- farringtonite-type Co3(PO4)2: r²SCAN+U total magnetic moment per formula unit 0.00 μB
- Cu12FeAl3S16 (I-43m): r2SCAN total magnetic moment per formula unit 0.00 μB
- cubic AgZnCr4S8 (F-43m): r2SCAN total magnetic moment per formula unit 11.01 μB
- cubic CsSrH3 (Pm-3m): r2SCAN total magnetic moment per formula unit 0.00 μB
- tetragonal Hf2Ni9Sn (P4/mmm): PBEsol total magnetic moment per formula unit 0.00 μB
- tetragonal Ta2Cr (P4_2/mnm): r²SCAN+rVV10 total magnetic moment per formula unit 0.21 μB
- monoclinic Cu2Cr6B4O17 (Cm): PBE+U total magnetic moment per formula unit 0.00 μB
- rhombohedral Ru3CuCo3 (R3m): r2SCAN (remark: another spin order may be lower) total magnetic moment per formula unit 7.63 μB
- βII-Li3VO4: r²SCAN+rVV10 total magnetic moment per formula unit 0.00 μB
- Th2Sc (I4/mmm): r2SCAN total magnetic moment per formula unit 0.00 μB
- Mn5ZnGa2 (I4/mmm): r²SCAN+SOC (remark: other calculations of this phase find no net moment) total magnetic moment per formula unit 14.97 μB
- orthorhombic TiNbNi6 (Pmm2): r2SCAN total magnetic moment per formula unit 0.00 μB
- monoclinic Cs2KSc3Hf2S10 (Cm): r²SCAN+rVV10 total magnetic moment per formula unit 0.00 μB
- BiCuW2O8 (C2/m): r²SCAN+rVV10 total magnetic moment per formula unit 0.00 μB
- monoclinic FeSeO4·H2O (C2/c): r²SCAN+U total magnetic moment per formula unit 0.00 μB
- rhombohedral VO3 (R-3m): vdW-DF total magnetic moment per formula unit 0.00 μB
- monoclinic Y7Th2C3N3F6 (Cm): r2SCAN total magnetic moment per formula unit 0.00 μB
- tetragonal YRh4Ge6 (I-42m): LDA total magnetic moment per formula unit 0.00 μB
- hexagonal MgNi6Ga6 (P6/mmm): r2SCAN (remark: the magnetic order is undecided) total magnetic moment per formula unit 0.67 μB
- trigonal ZnPdTeO6 (P312): r2SCAN total magnetic moment per formula unit 0.00 μB
- tetragonal CeThO4 (I4_1/amd): r2SCAN total magnetic moment per formula unit 0.00 μB
- CsSbF6 (P6322): r2SCAN total magnetic moment per formula unit 0.00 μB
- hexagonal ScTaN2 (P6_3/mmc): PBE total magnetic moment per formula unit 0.00 μB
- MnPtSbO6 (C2/c): r²SCAN+U total magnetic moment per formula unit 4.00 μB
- Mg2HgTe3 (I-4m2): r2SCAN total magnetic moment per formula unit 0.00 μB
- Ti3Nb6Se (Cmcm): r²SCAN+rVV10 total magnetic moment per formula unit 0.00 μB
- CrNiAl2 (P4/mmm): r2SCAN total magnetic moment per formula unit 0.00 μB
- orthorhombic Ba6ZnSnO2 (Pmma): PBEsol total magnetic moment per formula unit 0.00 μB
- orthorhombic Rb3Fe2Cl8 (Amm2): r²SCAN+U+rVV10 (remark: the magnetic order is undecided) total magnetic moment per formula unit 1.00 μB
- alpha-B2O3: HSE06 total magnetic moment per formula unit 0.00 μB
- hexagonal Y2CBr (P6_3/mmc): r2SCAN total magnetic moment per formula unit 0.00 μB
- Mg2NF (R-3m): r2SCAN total magnetic moment per formula unit 0.00 μB